SrTiPt2Al (I-4m2, No. 119) by r2SCAN meta-GGA -> bulk modulus 105 GPa
BaSmFe2O5 (P4/mmm, No. 123) by PBEsol+DMFT -> largest lasting moment of a d shell in the paramagnet 4.140 μB, largest instantaneous moment of a d shell 4.206 μB
TiInSi (Cmcm, No. 63) by GGA-PBEsol -> lowest optical phonon at the zone centre (negative if imaginary) 51.32 cm⁻¹, electron-phonon coupling constant λ 0.392, electrons' mean free path at 300 K 7.787 nm
MnCo4Al2In (Pmmm, No. 47) by r2SCAN meta-GGA (remark: doubtful) -> net moment 0.61 μB per atom